Calculated properties

Ta3AlB8 in P6/mmm, hexagonal by r2SCAN → shear modulus 171 GPa, Young's modulus 429 GPa
Tl2Hg2ZnS4 in Pbcn, orthorhombic by r2SCAN+rVV10 → shear modulus 11 GPa, Young's modulus 29 GPa
a-As–Sb–P–S (50 at.% As, 9 at.% Sb, 9 at.% P and 32 at.% S) by r2SCAN+rVV10 (remark: a learned potential made the glass; this method failed its lab check; its conductivities tend to be low) → Allen-Feldman thermal conductivity (600 K) 0.167 W/(m K)
La2PuN4 in Pbam, orthorhombic by r2SCAN → net moment 0.00 μB per atom
Nb2Co2InSb in I-42d by r2SCAN → static permittivity 35.2
NaHoS2 in R-3m, rhombohedral, evaluated at temperature T = 600 K by r2SCAN → lattice thermal conductivity within one 100 nm grain (a) 2.1 W/(m K), lattice thermal conductivity within one 100 nm grain (b) 2.1 W/(m K), lattice thermal conductivity within one 100 nm grain (c) 0.68 W/(m K)
platinum pyrophosphate in P21/c, monoclinic, neutral V_P, lattice site 4e, (x, y, z) = (0.07, 0.18, 0.32), at the P-rich chemical potential by r2SCAN → unrelaxed formation energy 13.65 eV, change of net moment 1 μB
Hf4AgCu in P4/mmm, tetragonal by SevenNet-l3i5 (machine-learned potential) → volume 19.8 Å³ per atom